Au(100)/1L GaTe contact by r2SCAN+rVV10 with HSE06 band edges (remark: this method failed a lab check: a barrier's change between two contacts, against spectra) → Schottky barrier height for electrons 0.693 eV, Schottky barrier height for holes 1.43 eV